DFT results

glassy SiN0.562 (mass density 2.818 g cm⁻³); r2SCAN+rVV10 (remark: a learned potential made the glass); Young's modulus: 187.066 GPa; mean coordination: 3.677; mean bond length: 1.991 Å; formation energy: -0.525 eV/atom; pressure: 2.195 GPa
glassy SiCO (atomic ratio Si:C:O = 66:29:5, mass density 2.501 g cm⁻³); r2SCAN+rVV10 (remark: a learned potential made the glass); Young's modulus: 168.244 GPa; mean bond length: 2.073 Å; formation energy: 0.024 eV/atom; pressure: -4.756 GPa